When I-42d AgGaS2(110) on I-42d CdSiAs2(110) is calculated with r2SCAN+rVV10 with dielectric-dependent hybrid r2SCAN band edges (remark: this method missed its lab check), the valence-band edge of the film above that of the substrate is -1.03 eV and the conduction-band edge of the film above that of the substrate is 0.08 eV. We ran DD-r2SCANH on Pb2B2SiO7 (space group P-421m) (on the lattice of Ca2B2SiO7) and found that its calculated energy band gap is 5.3 eV. When Pr5Sn3 (space group P6_3/mcm) is calculated with r²SCAN, the total moment (4f moments not included) is 0.69 μB per formula unit, the magnetic polarization J with 4f moments omitted is 0.031 T and the spin polarization P at EF (%, excl. 4f moments) is -9. When Hg2SnBr8 (space group C2/m) is calculated with r2SCAN+rVV10, the E above hull is 74 meV atom⁻¹, the crystal binding energy relative to isolated atoms is 2.09 eV/atom, the density is 5.33 g/cm³ and the energy of formation including the spin-orbit interaction is -0.557 eV/atom. When a neutral selenium vacancy defect (site 5 of 6) in Cd7ZnS2Se6 (space group Pm) (pure-element reservoirs, 32-atom supercell) is calculated with PBEsol+D3(BJ) (remark: doubtful: it includes the strain energy of another functional's geometry), the formation energy E_f is 3.2 eV. We ran HSE06 on the (010) facet of NbVO5 (space group P2_1/m) (film thickness 9.2 Å) and found that its surface ionization energy is 7.7 eV. We ran r2SCAN+U on Na2TiCl4 (space group Pbam) and found that its square root of the per-axis mean-square displacement (MSD) of Na at 298 K is 0.167 angstrom, its square root of the per-axis mean-square displacement (MSD) of Ti at 298 K is 0.115 angstrom and its square root of the per-axis mean-square displacement (MSD) of Cl at 298 K is 0.132 angstrom. We ran PBEsol on NbTi3Sb2P2 (space group P3m1) and found that its lowest zone-center optical phonon frequency (negative if imaginary) is 99.85 cm-1. When LaRu2Ga2C (space group P4/mmm) is calculated with HSE06 (remark: without LO-TO splitting), the maximum zone-center phonon frequency (no LO-TO splitting) is 457 cm-1. When Cs3MoS4 (space group Pnma) is calculated with r2SCAN+rVV10, the average QTAIM charge of Cs is 0.81 e, the average QTAIM charge of Mo is 1.52 e and the average QTAIM charge of S is -0.99 e. When CsRbCaCl4 (space group I4mm) ((001) plane strained biaxially by +2.4%) is calculated with AM05, the volume per atom is 36 Å³ per atom. When spinel ZnCo2S4 is calculated with r²SCAN, the square root of the per-axis mean-square displacement (MSD) of Zn at 0 K is 0.043 angstrom, the square root of the per-axis mean-square displacement (MSD) of Co at 0 K is 0.036 angstrom and the square root of the per-axis mean-square displacement (MSD) of S at 0 K is 0.044 angstrom. When BaAs2O6 (space group C2/c) is calculated with r²SCAN, the elastic stiffness constant C44 is 25.7 GPa, the elastic stiffness constant C55 is 41.0 GPa, the elastic stiffness constant C66 is 37.4 GPa, the elastic stiffness constant C15 is -10.4 GPa, the elastic stiffness constant C25 is -10.2 GPa and the elastic stiffness constant C35 is -24.8 GPa. We ran r2SCAN+U+rVV10 on CsBiMnCl6 (space group P312) and found that its me* is 1.70 m0. We ran r²SCAN on Pd6PtCu5 (space group Cmmm) and found that its number of 4d electrons per palladium atom in filled states is 9.4, its band center ε_4d − EF of occupied Pd states is -2.65 eV, its number of 5d electrons per platinum atom in filled states is 9.1, its band center ε_5d − EF of occupied Pt states is -2.97 eV, its number of 3d electrons per copper atom in filled states is 9.8 and its band center ε_3d − EF of occupied Cu states is -2.17 eV. We ran r2SCAN + SOC on Li2Al(CO3)(PO4) (space group P2_1/m) and found that its SOC-induced valence-band spin splitting is 0.00 meV, its spin-splitting parameter α of the valence band is 0.00 eV Å, its energy separation of the spin-split conduction bands is 0.00 meV and its conduction-band spin-splitting coefficient α is 0.00 eV Å. We ran r2SCAN+rVV10 shifted to the HSE06 gap on Mg(HSeO3)2·4H2O (space group C2/c) and found that its direct absorption onset at α = 1 μm⁻¹ is 6.54 eV, its calculated absorption onset energy minus bandgap is 0.02 eV, its direct absorption onset at α = 10 μm⁻¹ is 6.61 eV, its α_dir(589 nm) is 0.00 per μm and its ideal solar cell efficiency for a 0.5 μm thick absorber with direct absorption only is 0.0 %. When Ag2CuIn (space group I-4m2) is calculated with r²SCAN, the density of states at the Fermi energy is 0.27 per eV per atom. When Cu3Pd13S7 (space group R3m) is calculated with r²SCAN, the density is 8.44 g/cm³, the decomposition energy ΔEd (compound minus competing phases) is 1 meV atom⁻¹, the crystal binding energy relative to isolated atoms is 4.05 eV/atom and the DOS at EF is 0.21 per eV per atom. When LiCu6O8 (space group Pc) is calculated with r²SCAN, the density is 5.40 g/cm³, the decomposition energy ΔEd (compound minus competing phases) is 38 meV atom⁻¹ and the crystal binding energy relative to isolated atoms is 4.00 eV/atom. When a sulfur antisite on the selenium site in Sc2SeS2 (space group Immm) (under the most favorable growth conditions for the defect) is calculated with r2SCAN with HSE06 band edges, the defect formation energy with EF halfway between the VBM and CBM is 0.10 eV. When CdZr2N (space group R3m) is calculated with rSCAN (remark: doubtful: it includes the strain energy of another functional's geometry), the E_f is -1.1 eV/atom. When MgAlF5 (space group Immm) is calculated with r²SCAN, the average QTAIM charge of Mg is 1.81 e, the average QTAIM charge of Al is 2.65 e and the average QTAIM charge of F is -0.89 e. When SrSbSe2F (space group P4/nmm) is calculated with HSE06 + SOC, the Seebeck coefficient Sa of the undoped material at 900 K is -15 μV/K.